Calculated properties

GeSSe (P3m1, #156); rev-vdW-DF2; volume of the unit cell (3 atoms): 64.10 Å³; volume per atom: 21.37 Å³
ordered Ta0.6Nb0.4C (C2/m, #12); PET-OMat-S (machine-learned potential); volume of the unit cell (20 atoms): 226.2 Å³; volume per atom: 11.31 Å³
W2Mo2S7Se (Pm, #6); r²SCAN+D3(BJ); volume of the unit cell: 219.0 Å³; number of atoms in the cell: 12
intermetallic Ni2InSn (P4/mmm, #123); PET-OMat-S (machine-learned potential); volume of the unit cell (4 atoms): 63.18 Å³